First-principles data

Formula & Space group & Functional & Result \\
\hline
KCmTe₄ & P4/nbm & r2SCAN+rVV10 & electron mass (in the ab plane) 0.51 m_e; electron mass (along c) 13 m_e \\
rubidium selenate (Rb₂SeO₄) & Pnma & r2SCAN & electron mass (along a) 0.54 m_e; electron mass (along b) 0.55 m_e; electron mass (along c) 0.56 m_e \\
K₂TiGeS₅ & Cmc2₁ & r2SCAN+rVV10 & electron mass (along a) 0.74 m_e; electron mass (along c) 13 m_e; electron mass (along b) 43 m_e \\
LaCeO2Se & P3m1 & r2SCAN & electron mass (in the ab plane) 2.3 m_e; electron mass (along c) 3.1 m_e \\
C₂₂H₁₂Cl₂ & P2₁/c & r2SCAN+rVV10 & electron mass (along b) 0.84 m_e; electron mass (at 17° from the normal to the bc plane) 18 m_e \\
Ba3PbTe4 & Pmmm & r2SCAN+rVV10 & electron mass (along b) 0.076 m_e; electron mass (along a) 1.6 m_e \\
cryolite-type sodium yttrium chloride & - & r2SCAN+rVV10 & electron mass (at 17° from a) 5.1 m_e; electron mass (at 17° from the normal to the ab plane) 11 m_e; electron mass (along b) 15 m_e \\
InAlSe2 & Cm & r2SCAN+rVV10 & electron mass (at 11° from the normal to the bc plane) 0.13 m_e; electron mass (along b) 0.37 m_e; electron mass (at 11° from c) 0.50 m_e \\
MgMn₂(PO₄)₂ & Amm2 & r2SCAN+U & electron mass (along b) 0.46 m_e; electron mass (along c) 0.48 m_e; electron mass (along a) 0.49 m_e \\
C₄H₈CdO₆ & P2₁/c & r2SCAN+rVV10 & electron mass (at 9° from the normal to the bc plane) 0.76 m_e; electron mass (at 9° from c) 0.96 m_e; electron mass (along b) 1.1 m_e \\
TlSnS3 & P-1 & r2SCAN+rVV10 & electron mass (at 20° from [111]) 0.36 m_e; electron mass (at 15° from a) 0.84 m_e; electron mass (at 14° from [01−1]) 0.98 m_e \\
C₂₀H₂₄As₂Cl₂O₄S₄ & P1̄ & r2SCAN+rVV10 & electron mass (at 7° from a) 1.7 m_e; electron mass (at 19° from the normal to the ac plane) 6.5 m_e; electron mass (at 11° from [01−1]) 9.4 m_e \\
CdMnInCl₅ & C2/c & r2SCAN+U+rVV10 & electron mass (at 6° from c) 0.96 m_e; electron mass (at 6° from the normal to the bc plane) 3.4 m_e; electron mass (along b) 13 m_e \\
Ca₅Mn₄O₉ & Cm & r2SCAN+U & electron mass (along b) 0.41 m_e; electron mass (at 22° from the normal to the ab plane) 0.41 m_e; electron mass (at 22° from a) 0.44 m_e \\
RaNpO₃ & Imma & r2SCAN & electron mass (along c) 3.7 m_e; electron mass (along b) 3.8 m_e; electron mass (along a) 4.7 m_e \\
MoO(P2O7) & Pnma & r2SCAN & electron mass (along b) 0.46 m_e; electron mass (along a) 29 m_e \\